Calculated properties

Hf3MoSi4 (space group #6) | PET-OMat-S (machine-learned potential) | conventional cell volume: 130.8 Å³ | number of formula units Z: 1 | volume per atom: 16.34 Å³